Calculated properties

With PET-OMAD-S (machine-learned potential), we obtain for InAlAsP in Cm a cell volume of 577.0 Å³ and a number of formula units Z of 6.